We ran DFT-r2SCAN on TiPtAl (No. 190) and found that its E above hull is 0.0 meV/atom, its E$_{coh}$ per atom is 5.65 eV per atom, its electronic DOS g(E$_F$) is 0.43 per eV per atom, its unrenormalized Sommerfeld coefficient γ$_0$ is 3.03 mJ/(mol K²), its calculated density is 9.43 g cm⁻³ and its formation energy per atom including spin-orbit coupling is -0.995 eV per atom.
We ran r²SCAN+rVV10 on La4NBrCl4 (C2/m) and found that its E above hull is 53 meV/atom, its E$_{coh}$ per atom is 5.07 eV per atom, its electronic DOS g(E$_F$) is 0.08 per eV per atom, its unrenormalized Sommerfeld coefficient γ$_0$ is 1.8 mJ/(mol K²) and its calculated density is 4.80 g cm⁻³.
When Ba$_3$Zn$_2$Si$_2$ (No. 12) is calculated with DFT-r2SCAN, the E above hull is 76 meV/atom, the E$_{coh}$ per atom is 2.98 eV per atom, the electronic DOS g(E$_F$) is 0.58 per eV per atom, the unrenormalized Sommerfeld coefficient γ$_0$ is 9.59 mJ/(mol K²) and the calculated density is 4.65 g cm⁻³.
We ran DFT-r2SCAN on Y$_4$Cu$_3$Au (No. 25) and found that its E above hull is 11 meV/atom, its E$_{coh}$ per atom is 4.36 eV per atom, its electronic DOS g(E$_F$) is 0.81 per eV per atom, its unrenormalized Sommerfeld coefficient γ$_0$ is 15.20 mJ/(mol K²), its calculated density is 6.95 g cm⁻³ and its formation energy per atom including spin-orbit coupling is -0.423 eV per atom.
We ran r²SCAN+U+rVV10 on NaW$_2$O$_2$Cl$_6$ (No. 44) and found that its E above hull is 17 meV/atom, its electronic DOS g(E$_F$) is 0.07 per eV per atom, its unrenormalized Sommerfeld coefficient γ$_0$ is 1.9 mJ/(mol K²), its calculated density is 4.53 g cm⁻³ and its density of states at the Fermi level with spin-orbit coupling is 0.08 per eV per atom.
We ran DFT-r2SCAN on La3CoSi3 (C2/m) and found that its E above hull is 64 meV/atom, its E$_{coh}$ per atom is 5.03 eV per atom, its electronic DOS g(E$_F$) is 0.53 per eV per atom, its unrenormalized Sommerfeld coefficient γ$_0$ is 8.68 mJ/(mol K²) and its calculated density is 5.69 g cm⁻³.
We ran r²SCAN+rVV10 on Ba$_4$PAt$_3$ (No. 65) and found that its E above hull is 12 meV/atom, its electronic DOS g(E$_F$) is 0.49 per eV per atom, its unrenormalized Sommerfeld coefficient γ$_0$ is 9.28 mJ/(mol K²), its calculated density is 5.85 g cm⁻³ and its formation energy per atom including spin-orbit coupling is -1.397 eV per atom.
We ran DFT-r2SCAN on Pt3Bi2Se2 (I213) and found that its E above hull is 22 meV/atom, its E$_{coh}$ per atom is 4.15 eV per atom, its electronic DOS g(E$_F$) is 0.22 per eV per atom, its unrenormalized Sommerfeld coefficient γ$_0$ is 3.64 mJ/(mol K²), its calculated density is 12.09 g cm⁻³ and its formation energy per atom including spin-orbit coupling is -0.258 eV per atom.
When Zr$_6$Zn$_6$N (No. 227) is calculated with DFT-r2SCAN, the E above hull is 5 meV/atom, the E$_{coh}$ per atom is 4.28 eV per atom, the electronic DOS g(E$_F$) is 0.77 per eV per atom, the unrenormalized Sommerfeld coefficient γ$_0$ is 23.5 mJ/(mol K²) and the calculated density is 7.28 g cm⁻³.
We ran DFT-r2SCAN on La$_3$Ni$_7$Au$_2$ (No. 166) and found that its E above hull is 111 meV/atom, its E$_{coh}$ per atom is 4.59 eV per atom, its electronic DOS g(E$_F$) is 0.59 per eV per atom, its unrenormalized Sommerfeld coefficient γ$_0$ is 16.8 mJ/(mol K²), its calculated density is 10.24 g cm⁻³ and its formation energy per atom including spin-orbit coupling is -0.335 eV per atom.
We ran DFT-r2SCAN on Ag$_3$Au$_2$Bi$_2$ (No. 12) and found that its E above hull is 107 meV/atom, its E$_{coh}$ per atom is 2.80 eV per atom, its electronic DOS g(E$_F$) is 0.32 per eV per atom, its unrenormalized Sommerfeld coefficient γ$_0$ is 5.25 mJ/(mol K²), its calculated density is 12.49 g cm⁻³ and its formation energy per atom including spin-orbit coupling is 0.080 eV per atom.
When KFeZrS$_3$ (No. 63) is calculated with DFT-r2SCAN, the E above hull is 0.0 meV/atom, the E$_{coh}$ per atom is 4.78 eV per atom, the electronic DOS g(E$_F$) is 0.25 per eV per atom, the unrenormalized Sommerfeld coefficient γ$_0$ is 3.48 mJ/(mol K²) and the calculated density is 3.57 g cm⁻³.
When CaIn$_2$Bi (No. 119) is calculated with r²SCAN+rVV10, the E above hull is 82 meV/atom, the E$_{coh}$ per atom is 2.93 eV per atom, the electronic DOS g(E$_F$) is 0.38 per eV per atom, the unrenormalized Sommerfeld coefficient γ$_0$ is 3.56 mJ/(mol K²), the calculated density is 7.23 g cm⁻³ and the formation energy per atom including spin-orbit coupling is -0.415 eV per atom.
We ran DFT-r2SCAN on Y$_2$TaPt$_9$ (No. 123) and found that its E above hull is 0.0 meV/atom, its E$_{coh}$ per atom is 6.59 eV per atom, its electronic DOS g(E$_F$) is 0.30 per eV per atom, its unrenormalized Sommerfeld coefficient γ$_0$ is 8.5 mJ/(mol K²), its calculated density is 17.57 g cm⁻³ and its formation energy per atom including spin-orbit coupling is -0.945 eV per atom.
We ran DFT-r2SCAN on Na$_3$Pu$_2$ZrS$_6$ (No. 12) and found that its E above hull is 13 meV/atom, its E$_{coh}$ per atom is 4.62 eV per atom, its electronic DOS g(E$_F$) is 0.38 per eV per atom, its unrenormalized Sommerfeld coefficient γ$_0$ is 10.6 mJ/(mol K²), its calculated density is 5.15 g cm⁻³ and its formation energy per atom including spin-orbit coupling is -1.847 eV per atom.
When La$_2$YRh$_4$Ge$_3$ (No. 115) is calculated with DFT-r2SCAN, the E above hull is 35 meV/atom, the E$_{coh}$ per atom is 5.49 eV per atom, the electronic DOS g(E$_F$) is 0.49 per eV per atom, the unrenormalized Sommerfeld coefficient γ$_0$ is 11.7 mJ/(mol K²) and the calculated density is 8.35 g cm⁻³.